According to r2SCAN+rVV10, CuRuSb$_6$ (space group #12) has a Sb 5p PDOS per atom integrated over occupied states of 3.2 and an occupied Sb 5p band center relative to the Fermi level of -3.32 eV.